When BaTb2O4 (Pnma) is calculated with r²SCAN+rVV10, the unit cell volume is 436.2 Å³, the number of formula units Z is 4 and the volume per atom is 15.58 Å³.
We ran r²SCAN on Mg5CdSe6 (Cm, No. 8) and found that its unit cell volume is 640.5 Å³ and its number of formula units Z is 2.
We ran r²SCAN on CuLi2Sb (Fm-3m) and found that its unit cell volume is 253.1 Å³, its number of formula units Z is 4 and its volume per atom is 15.82 Å³.
We ran PET-OMAD-S (machine-learned potential) on Mg2PtAl (P63/mmc, No. 194) and found that its unit cell volume is 140.5 Å³ and its number of formula units Z is 2.
We ran revTPSS on orthorhombic palladium disulfide and found that its unit cell volume (Z = 4) is 236.8 Å³ and its volume per atom is 19.73 Å³.
When post-perovskite NaCoF3 is calculated with MACE-MPA-0 (machine-learned potential), the unit cell volume (20 atoms) is 248.6 Å³ and the volume per atom is 12.43 Å³.
We ran GGA-PBE on BaSrTi2O6 (Fm-3m) and found that its unit cell volume is 506.2 Å³ and its number of atoms in the cell is 40.
We ran r²SCAN+rVV10 on BiIn2Se3I (R3m, No. 160) and found that its unit cell volume (hexagonal axes, 21 atoms) is 663.8 Å³.
We ran GGA-PBEsol on YRuAsO (P4/nmm, No. 129) and found that its unit cell volume is 126.9 Å³ and its number of atoms in the cell is 8.
We ran r²SCAN on Ag2TiGeO5 (Cmc21) and found that its unit cell volume (36 atoms) is 449.6 Å³ and its volume per atom is 12.49 Å³.
We ran rev-vdW-DF2 on Ni3GeO4 (Cm) and found that its unit cell volume is 157.3 Å³, its number of atoms in the cell is 16 and its volume per atom is 9.833 Å³.
When In5AlAs2Sb4 (P3m1, No. 156) is calculated with r²SCANh, the unit cell volume is 378.9 Å³ and the number of formula units Z is 1.